Computed values

compound  space group  functional  longitudinal sound velocity vl (polycrystalline average) [km s⁻¹]  polycrystalline transverse sound velocity [km s⁻¹]  ΘD (elastic) [K]
BiIrS  P213  r2SCAN, from the elastic constants  4.50  2.59  316
Al6 Cd1 Cu2 Fe5 Mg2  P4/mmm  r2SCAN+rVV10, from the elastic constants  5.52  3.25  441